Computed values

## hexagonal MoSi₂
r2SCAN results
Tr(ε∞)/3: 25.53

## Ag₂SnTeS₂ (space group Cmc2₁)
r2SCAN+rVV10 and r2SCAN results
Tr(ε∞)/3: 9.03